Calculated properties

DFT (PBE) run on Sc₃GaN₄ (P4̄3m) finished: unit-cell volume = 111.2 Å³, number of formula units Z = 1, volume per atom = 13.90 Å³
r2SCAN meta-GGA run on BiInY₆O₂ (Fm3̄m) finished: unit-cell volume (40 atoms) = 877.2 Å³
r²SCAN+rVV10 run on InZnAsTe (Pmn2₁) finished: unit-cell volume (Z = 2) = 225.1 Å³, volume per atom = 28.14 Å³
r2SCAN meta-GGA run on WVCsO₆ (Cm) finished: unit-cell volume (Z = 2) = 287.5 Å³
DFT (PBE) run on B2 MgSc finished: unit-cell volume = 46.60 Å³, number of atoms in the cell = 2, volume per atom = 23.30 Å³
r²SCAN+rVV10 run on γ-Ca₂SiO₄ (Pnma) finished: unit-cell volume (Z = 4) = 380.0 Å³
PBE0 run on AlTi₂C MAX phase finished: unit-cell volume (8 atoms) = 109.5 Å³
GFN1-xTB (tight binding) run on BiTe3 (R3m) finished: unit-cell volume (hexagonal axes) = 333.0 Å³, number of atoms in the cell = 12
r2SCAN meta-GGA run on LaSbO₃ (R3m) finished: unit-cell volume (hexagonal axes) = 308.8 Å³, number of formula units Z = 3
r2SCAN meta-GGA run on Sc₄SiSe₃ (Cmmm) finished: unit-cell volume = 328.3 Å³, number of formula units Z = 2
r²SCAN+rVV10 run on NiCaSi (Pnma) finished: unit-cell volume (12 atoms) = 201.1 Å³
r²SCAN+rVV10 run on BiF5 (I4/m) finished: unit-cell volume (12 atoms) = 168.6 Å³, volume per atom = 14.05 Å³